First-principles data

formula, space group, theory, remark, result
Fe4Co3, I4/mmm, r²SCAN, -, total magnetic moment 17.10 μB per formula unit
MgH₂SO₄F₂, P2₁/c, HSE06+D3, -, total magnetic moment 0.00 μB per formula unit
In3OBr, R3m, r²SCAN, -, total spin moment per formula unit 0.00 μB
KCsI₂, Fd-3m, r2SCAN+rVV10, -, total spin moment 0.00 μB/formula unit
FeZn2, I41/amd, HSE, -, total magnetic moment per formula unit 2.74 μB
LaFeZn2Ga4, P-4m2, GGA-PBEsol, -, magnetic moment 0.00 μB/formula unit
Tl2MnGaO6, P1, r²SCAN, -, total magnetization per formula unit 0.00 μ_B
CoHfC, P-62m, r²SCAN, -, total spin moment per formula unit 0.00 μB
GaMn₂VO₆, R3, MVS, another spin order may be lower, magnetic moment per formula unit 10.0 μB
Zn₂Ge₂AsP₃, C2, r²SCAN, -, total magnetic moment per formula unit 0.00 μB
V₃SnO₈, P1, r2SCAN+U, -, magnetic moment 3.0 μB per formula unit
CuTi₃, Fm-3m, HSE, "doubtful: the cells may be in different spin or electronic states, so their differences needn't come from the stated change; another spin order may be lower", net moment per formula unit 5.05 μB